First-principles data

With r²SCAN+rVV10, we obtain for CdS (space group C2/m) a net magnetic moment of 0.00 μB per formula unit. Calculations on Cd5NiO6 (space group #12) with AM05 (remark: another spin order may be lower) yield a net magnetic moment of 2.09 μB per formula unit.